DFT results

Ti$_2$SnO$_6$ (P$\bar{3}$1m, trigonal), H interstitial ($\mathrm{H_{i}}$), in the growth that favours it most by r2SCAN with HSE06 band edges => formation energy with Fermi level in mid gap -0.84 eV